tetragonal MgBeTe<sub>2</sub> (space group No. 122), temperature: 300
functional: r²SCAN+rVV10
lattice thermal conductivity in its best direction at 300 K by the Boltzmann equation in r2SCAN: 15.99 W/(m K)
mean lattice thermal conductivity with one isotope of each element at 300 K by the Boltzmann equation in r2SCAN: 17.46 W/(m K)
share of the heat-carrying phonons' scattering that is by four-phonon collisions at 300 K by the Boltzmann equation in r2SCAN: 13.6 %
free path beyond which half of the heat is carried at 300 K by the Boltzmann equation in r2SCAN: 93.9 nm
lattice thermal conductivity along a at 300 K by the Boltzmann equation in r2SCAN: 15.99 W/(m K)
lattice thermal conductivity along b at 300 K by the Boltzmann equation in r2SCAN: 15.99 W/(m K)

triclinic Hg<sub>2</sub>Mo<sub>2</sub>O<sub>7</sub> (space group No. 2)
functional: r²SCAN shifted to the HSE06 gap
onset of direct absorption at 1 per μm: 3.25 eV
theoretical onset above band gap: 0.22 eV
onset of direct absorption at 10 per μm: 3.63 eV
direct absorption at 589 nm: 0.00 per μm
efficiency of an ideal solar cell 0.5 μm thick by direct absorption: 2.4 %

Zn3CdHg2S6 (space group P1)
functional: DFT-HSE06
theoretical band gap: 1.99 eV

AgCd2V (space group P4/mmm)
functional: DFT-r2SCAN
volume: 18.7 Å³/atom

trigonal Ga<sub>2</sub>CrTe<sub>4</sub> (space group No. 164)
functional: r²SCAN+rVV10
sizes of spin moments (with spin-orbit coupling, Cr): 3.59 μB
net spin moment (with spin-orbit coupling): 3.68 μB per formula unit

monoclinic YIn<sub>4</sub>Cl<sub>7</sub> (space group No. 12)
functional: r²SCAN+rVV10
mean Bader basin volume (Y): 13.7 Å³
mean Bader basin volume (In): 30.3 Å³
mean Bader basin volume (Cl): 31.2 Å³

LaRh<sub>2</sub>(111) on a SrIn<sub>2</sub>P<sub>2</sub>(0001) substrate
functional: r²SCAN+rVV10
shortest distance across: 2.33 Å
interface dipole: -1.47 eV

tetragonal VSe<sub>2</sub>O<sub>6</sub> (space group No. 103)
functional: r²SCAN+U
net moment: 0.06 μB/atom

rhombohedral Eu<sub>3</sub>As<sub>2</sub>S<sub>8</sub> (space group No. 167)
functional: r²SCAN+rVV10 shifted to the HSE06 gap
theoretical onset above band gap: 0.01 eV
onset of direct absorption at 10 per μm: 1.66 eV
direct absorption at 589 nm: 25 per μm
efficiency of an ideal solar cell 0.5 μm thick by direct absorption: 27.3 %

cubic BaAgSi (space group No. 198)
functional: DFT-r2SCAN
reflectance (450 nm): 50 %
reflectance (550 nm): 50 %
reflectance (633 nm): 43 %
reflectance (650 nm): 42 %

Im-3m Nb(110) on I4/mcm AgAuF4(100)
functional: r²SCAN+rVV10 with HSE06 band edges
remark: this method failed a lab check: a barrier's change between two metals on one substrate
electron barrier: 0.467 eV
hole barrier: 1.83 eV

gold(110) on a gallium arsenide (110) substrate
functional: r²SCAN+rVV10
remark: this method failed a lab check: work of separation
work of separation: 1.32 J/m²